Computed values

Calculations on a Nd_Zn center in defect chalcopyrite zinc aluminum telluride with HSE (remark: 4f levels left out) yield a transition level ε(+/0) measured from the VBM of 1.81 eV, a transition level ε(+/0) measured down from the CBM of 0.64 eV, a transition level ε(0/−) measured from the VBM of 2.22 eV and a transition level ε(0/−) measured down from the CBM of 0.22 eV. With r2SCAN+rVV10 with HSE06 band edges, we obtain for a Si_Al center in AlAs₃In₂ (I-4m2) a transition level ε(+/0) measured from the VBM of 1.11 eV and a transition level ε(+/0) measured down from the CBM of 0.01 eV. Calculations on Sm on Cs's site in CsSm(CO3)2 (C2/c) with DD-RSH-CAM (remark: further charges may be stable; 4f levels left out) yield a transition level ε(2+/0) measured from the VBM of 5.82 eV and a transition level ε(2+/0) measured down from the CBM of 2.97 eV. Calculations on a Hf_La center in alpha-dilanthanum trisulfide (multiplicity 4, Wyckoff letter c, fractional position 0.26, 0.25, 0.96) with r2SCAN+rVV10 with HSE06 band edges yield a transition level ε(+/0) measured from the VBM of 1.71 eV and a transition level ε(+/0) measured down from the CBM of 0.02 eV. With r2SCAN with HSE06 band edges, we obtain for a Zr_Dy center in DyO₂Rb (R-3m) (remark: further charges may be stable; 4f levels left out) a transition level ε(+/0) measured from the VBM of 4.54 eV and a transition level ε(+/0) measured down from the CBM of 0.53 eV. Calculations on Sb on Se's site in Bi4(P2Se6)3 (P-1) (site 2i at 0.39 0.83 0.93) with HSE yield a transition level ε(3+/+) measured from the VBM of 0.56 eV, a transition level ε(3+/+) measured down from the CBM of 1.48 eV, a transition level ε(+/−) measured from the VBM of 1.08 eV and a transition level ε(+/−) measured down from the CBM of 0.96 eV. With r2SCAN with HSE06 band edges, we obtain for F vacancy in BaWTeO5F2 (P21/c) (site 4e at 0.42 0.03 0.6) (remark: further charges may be stable) a transition level ε(+/0) measured from the VBM of 3.35 eV and a transition level ε(+/0) measured down from the CBM of 1.19 eV. With r2SCAN with HSE06 band edges, we obtain for an As_Si center in chalcopyrite BeP₂Si a transition level ε(+/0) measured from the VBM of 1.50 eV and a transition level ε(+/0) measured down from the CBM of 0.37 eV. Calculations on a Seᵢ center in BCuSe₂ (Pna2₁) with HSE (remark: further charges may be stable) yield a transition level ε(0/2−) measured from the VBM of 1.95 eV and a transition level ε(0/2−) measured down from the CBM of 0.65 eV. Calculations on a Mg_La center in La₂O₄Sr (Fd-3m) with HSE yield a transition level ε(+/−) measured from the VBM of 1.07 eV and a transition level ε(+/−) measured down from the CBM of 4.08 eV. With r2SCAN with HSE06 band edges, we obtain for a V_Sb center in Ga₃O₁₄SbSi₂Sr₃ (P321) a transition level ε(+/0) measured from the VBM of 1.69 eV, a transition level ε(+/0) measured down from the CBM of 3.83 eV, a transition level ε(0/−) measured from the VBM of 2.00 eV, a transition level ε(0/−) measured down from the CBM of 3.51 eV, a transition level ε(−/2−) measured from the VBM of 2.74 eV and a transition level ε(−/2−) measured down from the CBM of 2.77 eV. With r2SCAN with HSE06 band edges, we obtain for a Nb_Ti center in O₁₆Sn₇Ti (Immm) (remark: further charges may be stable) a transition level ε(+/0) measured from the VBM of 2.62 eV. With DD-RSH-CAM, we obtain for an Oᵢ center in cristobalite-type germanium(IV) oxide (P4₁2₁2) a transition level ε(−/2−) measured from the VBM of 5.73 eV and a transition level ε(−/2−) measured down from the CBM of 2.46 eV. Calculations on Fe on Li's site in Li4GeO4 (Cmcm) (site 8g at 0.15 0.27 0.25) with r2SCAN with HSE06 band edges yield a transition level ε(2+/+) measured from the VBM of 1.91 eV, a transition level ε(2+/+) measured down from the CBM of 4.28 eV, a transition level ε(+/0) measured from the VBM of 4.49 eV, a transition level ε(+/0) measured down from the CBM of 1.71 eV, a transition level ε(0/−) measured from the VBM of 5.62 eV and a transition level ε(0/−) measured down from the CBM of 0.57 eV. With r2SCAN with HSE06 band edges, we obtain for O vacancy in GaVO4 (C2/m) (site 4i at 0.14 0 1.0) a transition level ε(2+/+) measured from the VBM of 2.50 eV and a transition level ε(2+/+) measured down from the CBM of 1.21 eV. With r2SCAN with HSE06 band edges, we obtain for a Ta_Zr center in c-trizirconium tetranitride (I-43d) a transition level ε(+/0) measured from the VBM of 1.56 eV and a transition level ε(+/0) measured down from the CBM of 0.00 eV.